DFT results

the CaH₂O₇P₂ (010) surface [C2/c] (terminated by 2 H over 2 O and 2 O, from the bulk band edges) was studied in DFT-r2SCAN, where its surface ionization energy equals 8.4 eV.
Within DFT-r2SCAN, MnPt₃Rh₁₂ [P4/mmm] is found to have a magnetisation of 0.063 T and a spin polarisation at Fermi level of 10 %.
Within DFT-HSE06, a Pd antisite on the Sb site in CuPdS₃Sb [P2₁2₁2₁] is found to have a transition level above valence band (0/-1) of 0.30 eV and a transition level below conduction band (0/-1) of 1.04 eV.
Br₄MnNaRb [P2₁/m] was studied in r2SCAN+U+rVV10, where its mean Bader basin volume (Rb) equals 29.2 Å³, its mean Bader basin volume (Na) equals 10.5 Å³, its mean Bader basin volume (Mn) equals 14.3 Å³ and its mean Bader basin volume (Br) equals 42.5 Å³.